{"formula": "Rh2SiAs", "sg": "Pmn2_1, #31", "xc": "r2SCAN meta-GGA", "rhodium 4d occupation number per atom": 8.3, "E_F-referenced center of mass of the occupied Rh 4d partial DOS [eV]": -3.30, "silicon 3p occupation number per atom": 2.6, "E_F-referenced center of mass of the occupied Si 3p partial DOS [eV]": -4.21, "arsenic 4s occupation number per atom": 1.6, "E_F-referenced center of mass of the occupied As 4s partial DOS [eV]": -12.24}
{"formula": "RhAuBi4", "sg": "P4/mmm, #123", "xc": "r2SCAN+rVV10", "bismuth 6p occupation number per atom": 3.1, "E_F-referenced center of mass of the occupied Bi 6p partial DOS [eV]": -3.26}
{"formula": "CoTe2O5", "sg": "Pnma, #62", "xc": "r2SCAN+U", "cobalt 3d occupation number per atom": 7.2, "occupied Co 3d band centre relative to the VBM [eV]": -2.44, "tellurium 5s occupation number per atom": 1.4, "occupied Te 5s band centre relative to the VBM [eV]": -8.43, "tellurium 5p occupation number per atom": 1.9, "occupied Te 5p band centre relative to the VBM [eV]": -4.67}
{"formula": "Na5TcO6", "sg": "C2/m, #12", "xc": "r2SCAN meta-GGA", "technetium 4d occupation number per atom": 4.2, "occupied Tc 4d band centre relative to the VBM [eV]": -4.40, "oxygen 2p occupation number per atom": 5.0, "occupied O 2p band centre relative to the VBM [eV]": -1.55}